First-principles data

- Mg3ZnS4 (P-43m), (110) surface: DFT (r2SCAN) γ_surf 0.64 J/m²
- SiAs4Se8 (F-43m, #216): r²SCAN + spin-orbit coupling spin-orbit-induced spin splitting in the valence band 2 meV, spin-splitting parameter α of the valence band 0.09 eV Å, conduction-band spin splitting Δc 0.00 meV, CB spin-splitting coefficient α 0.05 eV Å